* NaZn2HP2O8 (P-1): DFT (r2SCAN) field gradient Vzz (Na) -0.46 ×10²¹ V/m², field gradient's asymmetry (Na) 0.15, quadrupole coupling size (Na) 1.16 MHz, highest NQR line (Na) 0.581 MHz, field gradient Vzz (H) 2.84 ×10²¹ V/m², field gradient's asymmetry (H) 0.13
* Pr5Si2O17Se3F (P-1), oxygen monovacancy, most favourable growth environment for this defect, position 2i, (x, y, z) = (0.35, 0.69, 0.32): r²SCAN with HSE06 band edges (remark: further charges may be stable) formation energy with Fermi level at valence band top (charge +2) -2.80 eV, formation energy with Fermi level at valence band top (charge +1) 1.09 eV, formation energy with Fermi level at valence band top (charge 0) 4.29 eV
* Sn8Cu4Rh3RuZr8 (P-4): DFT (r2SCAN) magnetic moment 0.00 μB per atom
* galena (lead sulfide) (Fm-3m), chromium at an interstitial site: r²SCAN+rVV10 with HSE06 band edges (remark: further charges may be stable) transition level above valence band (+3/+2) 0.03 eV, transition level below conduction band (+3/+2) 0.77 eV, transition level above valence band (+2/+1) 0.32 eV, transition level below conduction band (+2/+1) 0.48 eV